Calculated properties

Calculations on cesium rubidium calcium fluoride (CsRb2Ca2F7) (#139) with r2SCAN yield a unit cell volume of 460.3 Å³, a number of atoms in the cell of 24 and a volume per atom of 19.18 Å³. With r2SCAN, we obtain for Tb2FeGa8 intermetallic (#123) a conventional cell volume (Z = 1) of 198.3 Å³. Calculations on iron sesquioxide (#163) with r²SCAN+U yield a unit-cell volume (Z = 8) of 407.6 Å³. Calculations on La4PdIn12 intermetallic (#229) with r2SCAN yield a unit cell volume of 883.7 Å³ and a number of atoms in the cell of 34. Calculations on thallium nickel vanadium chloride (Tl2NiVCl6) (#225) with r²SCAN+rVV10 yield a volume of the unit cell (40 atoms) of 918.4 Å³ and a volume per atom of 22.96 Å³. Calculations on scheelite gadolinium lithium fluoride with r²SCANh yield a conventional cell volume of 296.2 Å³ and a number of atoms in the cell of 24. Calculations on Mg5SeS4 (R-3m) with r²SCAN+rVV10 yield a volume of the unit cell (hexagonal axes) of 540.3 Å³ and a number of formula units Z of 3. Calculations on vanadium cobalt boride (VCoB2) (#119) with PBEsol yield a volume of the unit cell (Z = 4) of 131.7 Å³. Calculations on PbThO3 (P4/mmm) with r2SCAN yield a conventional cell volume of 163.1 Å³ and a number of atoms in the cell of 10. Calculations on BaZrTeO6 (P312) with r²SCAN+rVV10 yield a unit cell volume of 144.0 Å³ and a number of atoms in the cell of 9. Calculations on In2F3 (C2/m) with r2SCAN yield a volume of the conventional unit cell (20 atoms) of 360.0 Å³ and a volume per atom of 18.00 Å³. With PBEsol, we obtain for tin mercury selenide (SnHg3Se4) (#139) a volume of the conventional unit cell (16 atoms) of 376.2 Å³.